First-principles data

At the r²SCAN level, amorphous 62.1SnO2-25.5Ga2O3-12.4In2O3 (mol%) (remark: a learned potential made the glass) shows a low-frequency dielectric constant of 13.784. At the r²SCAN level, a-As32Si25Te43 (remark: a learned potential made the glass) shows a low-frequency dielectric constant of 14.804. According to r²SCAN, amorphous Ta61Al19Nb12Si8 oxide (remark: a learned potential made the glass) has a low-frequency dielectric constant of 13.851. According to r²SCAN, amorphous 35.6La2O3-35.6BaO-12.6Al2O3-16.3TiO2 (mol%) (remark: a learned potential made the glass) has a low-frequency dielectric constant of 19.383.